DFT results

According to mBEEF, Y<sub>3</sub>PdCu<sub>2</sub> [P4/mmm] has a unit cell volume of 127.1 Å³ and a number of formula units Z of 1. According to r2SCAN+rVV10, rhombohedral BiAlO<sub>3</sub> [R3c] has a conventional cell volume (hexagonal axes) of 329.7 Å³ and a number of atoms in the cell of 30. At the PET-OMAD-S (machine-learned potential) level, AuCuAl<sub>2</sub> [P2/m] shows a volume of the unit cell of 59.10 Å³, a number of atoms in the cell of 4 and a volume per atom of 14.77 Å³. At the r2SCAN level, CoSn<sub>3</sub> [Cmce] shows a conventional cell volume (Z = 8) of 675.8 Å³. At the PET-MAD-S 1.6 (machine-learned potential) level, HfZr3O8 [Amm2] shows a unit-cell volume (24 atoms) of 270.1 Å³. According to r2SCAN+rVV10, Ba<sub>12</sub>Ga<sub>3</sub>AlTe<sub>2</sub>O<sub>24</sub> [Cmmm] has a volume of the unit cell (84 atoms) of 1297 Å³ and a volume per atom of 15.44 Å³. At the r2SCAN+D4 level, NOBr<sub>3</sub> [P2<sub>1</sub>/m] shows a unit-cell volume of 280.5 Å³ and a number of formula units Z of 2. At the PBE level, GeSi7 [Amm2] shows a unit-cell volume (16 atoms) of 332.6 Å³ and a volume per atom of 20.79 Å³.